Calculated properties

Task: estimate the r²SCAN shifted to the HSE06 gap result for Sr2BiMnS5 (space group Cmc21, no. 36).
Answer: refractive index at 589 nm (along a) 2.88, refractive index at 589 nm (along b) 2.81 and refractive index at 589 nm (along c) 2.62

Task: estimate the r²SCAN shifted to the HSE06 gap result for Cs2SrV2O7 (space group C2/c).
Answer: refractive index at 589 nm (at 8° from c) 1.79, refractive index at 589 nm (along b) 1.88 and refractive index at 589 nm (nearly perpendicular to the bc plane) 1.88

Task: estimate the r²SCAN shifted to the HSE06 gap result for MgSO4 (space group Pmn21, no. 31).
Answer: refractive index at 589 nm (along a) 1.61, refractive index at 589 nm (along b) 1.64 and refractive index at 589 nm (along c) 1.64
Measurements on MgSO4 (orthorhombic, Cmcm) find a refractive index of 1.56 (at 589 nm, single value). Measurements on MgSO4 (rhombic) find a refractive index of 1.56 (at 589 nm).

Task: estimate the r²SCAN+U shifted to the HSE06 gap result for CoO (space group R-3m, no. 166).
Answer: refractive index at 589 nm (across c) 2.22 and refractive index at 589 nm (along c) 2.19
Experimentally, CoO (Fm-3m) has a refractive index of 2.3 (at 589 nm).